| crystal | symmetry | functional | E_g (HSE06+SOC) [eV] | E_inv (HSE06, negative for inverted bands) [eV] | HSE06 topological band gap [eV] |
|---|---|---|---|---|---|
| thallium bismuth sulfide (TlBiS2) | R-3m | HSE06 with spin-orbit coupling | 0.22 | 0.22 | 0.00 |